Calculated properties

Formula; Space group; System; Functional; Result; expt.
orthorhombic WYN3; Pmc21; -; r2SCAN; "shear modulus 80.3 GPa; Young's modulus 207 GPa; Poisson ratio 0.29; density 8.07 g/cm³; hydrostatic bulk modulus 150 GPa; universal anisotropy index 0.57"; -
RhAsP; P21/c; -; r2SCAN with spin–orbit coupling; "valence spin splitting 0.00 meV; valence spin splitting coefficient α 0.00 eV Å; conduction spin splitting 0.00 meV; conduction spin splitting coefficient α 0.00 eV Å"; -
cubic CdCsCl3; -; -; r2SCAN+rVV10; "shear modulus 18.5 GPa; Young's modulus 47.9 GPa; Poisson ratio 0.29; density 4.11 g/cm³; hydrostatic bulk modulus 38.5 GPa; universal anisotropy index 0.20"; CdCsCl3 (P63/mmc): density 3.96 g/cm³ (single crystal, measured density)
BaLaBiFeO6; Cm; -; HSE06; sizes of the largest moments within atomic spheres (Fe) 3.93 μB; -
rhombohedral SnCa3I8; R-3m; -; r2SCAN+rVV10; "energy above hull 1 meV/atom; cohesive energy 3.33 eV/atom; density 4.30 g/cm³; formation energy with spin-orbit coupling -1.497 eV/atom"; -
weberite-type TaSm3O7; C2221; -; r2SCAN; "largest shear thickness coupling k2 0.2 %; largest clamped film e31f 0.24 C/m²; largest harvesting figure 0.27 GPa"; -
tetragonal ordered LaMg0.5Zn1.5Au2; P-4m2; -; r2SCAN; "electrons per atom (filled shells, La 5d) 2.4; band centre from the Fermi level (filled shells, La 5d) -2.38 eV; electrons per atom (filled shells, La 4f) 0.2; band centre from the Fermi level (filled shells, La 4f) -1.84 eV; electrons per atom (filled shells, Au 5d) 9.7; band centre from the Fermi level (filled shells, Au 5d) -4.92 eV"; -
FeCoPd; P4mm; -; r2SCAN; "largest atomic moment 3.22 μB; magnetisation 1.58 T; size of the spin polarisation at Fermi level 50 %; lead of parallel spins over the best other order 7 meV per magnetic atom"; -
Ca2CoRh2Ir2B4; Fmmm; -; r2SCAN; "quadrupole coupling size (Co) 40.8 MHz; highest NQR line (Co) 8.59 MHz; field gradient Vzz (Rh) 6.06 ×10²¹ V/m²; field gradient Vzz (B) 1.06 ×10²¹ V/m²; field gradient's asymmetry (B) 0.76"; -
tetragonal CrBaS2; P4/nmm; -; r2SCAN with spin–orbit coupling; orbital moments (spins along c, Cr) -0.023 μB; -
rhombohedral LuNa3Br6; R3; -; SevenNet-l3i5 (machine-learned potential); volume 32 Å³/atom; -
TlHoSe2; R-3m; electrons; r2SCAN with spin–orbit coupling; "Seebeck coefficient at 600 K (doping 1e+18 per cm³) -727 μV/K; Seebeck coefficient at 600 K (doping 1e+19 per cm³) -529 μV/K; Seebeck coefficient at 600 K (doping 1e+20 per cm³) -333 μV/K; Seebeck coefficient at 600 K (doping 1e+21 per cm³) -157 μV/K"; -
hexagonal Ga3RhNb2; P63/mmc; -; r2SCAN; "unscreened plasma energy of free electrons 3.12 eV; least unscreened plasma energy over polarisations 2.91 eV; lowest plasmon 18.82 eV; sunlight absorbed by an opaque piece 43 %; daylight through a 10 nm film 22 %; width of hyperbolic range 0.00 eV"; -
monoclinic AuRbCl4; C2/c; calculated at 300 K; r2SCAN+rVV10; "frequency below which heat is carried in 100 nm grains (50%) 27 cm-1; frequency below which heat is carried in 100 nm grains (90%) 73 cm-1"; -
Ni2Au; P-3m1; -; EAM (force field); volume 13 Å³/atom; -
monoclinic MgSr2Ba6; C2/m; -; r2SCAN; "electrons per atom (filled shells, Ba 5p) 6.0; band centre from the Fermi level (filled shells, Ba 5p) -14.73 eV"; -
cubic VNb3; Fm-3m; -; r2SCAN; "interband ε2 (3 eV) 20; interband ε2 (5 eV) 15"; -
cubic Rb2PtCl6(111)/cubic Si(111) interface; -; -; r2SCAN+rVV10; shortest distance across 2.11 Å; -
K3AuSe2; R-3c; -; HSE06; computed band gap 3.1 eV; -
CaCrCuAs2; I-4m2; -; r2SCAN; "colour CIELAB (L*) 66; colour CIELAB (a*) -1; colour CIELAB (b*) -1; colour CIELAB (C*) 2"; -
KAlAs2O7; P-1; -; HSE06; "electronic permittivity 2.69; refractive index 1.64; birefringence 0.047; reflectance below the gap 0.059; electronic polarisability 12.7 Å³ per formula unit"; -
trigonal V2YbRb3O8; P-3m1; -; r2SCAN; "other spins edge below the valence band top 0.36 eV; other spins edge above the conduction band bottom 2.50 eV"; -
orthorhombic OsCs2O5; Fmm2; -; HSE06; computed band gap 3.1 eV; -
KNaMnH9; Pnma; -; r2SCAN; "field gradient Vzz (K) 0.68 ×10²¹ V/m²; field gradient's asymmetry (K) 0.46; quadrupole coupling size (K) 0.995 MHz; highest NQR line (K) 0.515 MHz; field gradient Vzz (Na) -0.20 ×10²¹ V/m²; field gradient's asymmetry (Na) 0.50"; -